Computed values

[HSE06 + SOC] GaInTe3 (Cc): undoped thermopower S at 600 K with relaxation time inversely proportional to the DOS = 417 μV/K, undoped thermopower S at 900 K with relaxation time inversely proportional to the DOS = 203 μV/K
[r2SCAN] ScIrPtIn (I-4m2): Sc 3d PDOS per atom integrated over occupied states = 1.8, Sc 3d-band center vs. EF (occupied states) = -2.91 eV, Ir 5d PDOS per atom integrated over occupied states = 8.2, Ir 5d-band center vs. EF (occupied states) = -2.61 eV, Pt 5d PDOS per atom integrated over occupied states = 9.0, Pt 5d-band center vs. EF (occupied states) = -3.77 eV
[r2SCAN] Ir2La3Ca (Ibam): Ca–Ir nearest-neighbor distance = 2.82 Å, La–Ir nearest-neighbor distance = 2.93 Å
[r2SCAN+rVV10] amorphous Hf-Si-O-N (cation ratio Hf:Si = 62:38, N/(N+O) = 0.37) (remark: a learned potential made the glass): harmonic specific heat at 100 K = 0.124 J g⁻¹ K⁻¹, harmonic specific heat at 150 K = 0.186 J g⁻¹ K⁻¹, harmonic specific heat at 200 K = 0.238 J g⁻¹ K⁻¹, harmonic specific heat at 250 K = 0.279 J g⁻¹ K⁻¹, harmonic specific heat at 300 K = 0.312 J g⁻¹ K⁻¹, harmonic specific heat at 400 K = 0.358 J g⁻¹ K⁻¹